Task: estimate the r2SCAN result for K2O12PdU3 (R-3m).
Answer: convex hull distance ΔE_hull 79 meV atom⁻¹, atomization energy per atom 5.72 eV/atom, D_calc 5.69 g/cm^3 and E_form (SOC) -2.643 eV/atom

Q: What does r2SCAN+rVV10 give for C12H16N4NiO4S (C2/c)?
A: The convex hull distance ΔE_hull is 155 meV atom⁻¹, the atomization energy per atom is 4.76 eV/atom and the D_calc is 1.74 g/cm^3.

Q: What does r2SCAN give for AlFr3Ge2O7 (C2/c)?
A: The convex hull distance ΔE_hull is 0.0 meV atom⁻¹, the D_calc is 5.91 g/cm^3 and the E_form (SOC) is -2.190 eV/atom.

Q: What does r2SCAN+U give for FrMnMo2O8 (C2/m)?
A: The convex hull distance ΔE_hull is 3 meV atom⁻¹, the D_calc is 4.19 g/cm^3 and the E_form (SOC) is -2.037 eV/atom.

Q: What does r2SCAN+rVV10 give for Cl6GeTl2Zn (R-3)?
A: The convex hull distance ΔE_hull is 45 meV atom⁻¹, the atomization energy per atom is 3.02 eV/atom, the D_calc is 5.02 g/cm^3 and the E_form (SOC) is -1.146 eV/atom.

Task: estimate the r2SCAN+rVV10 result for Tl2ZrI4Cl2 (C2/m).
Answer: convex hull distance ΔE_hull 10 meV atom⁻¹, atomization energy per atom 3.35 eV/atom, D_calc 5.71 g/cm^3 and E_form (SOC) -1.181 eV/atom

Task: estimate the r2SCAN+U result for FeO8P2W (P21/m).
Answer: convex hull distance ΔE_hull 54 meV atom⁻¹ and D_calc 4.95 g/cm^3

Q: What does r2SCAN give for O7P2Se (Pa-3)?
A: The convex hull distance ΔE_hull is 114 meV atom⁻¹, the atomization energy per atom is 4.50 eV/atom and the D_calc is 3.10 g/cm^3.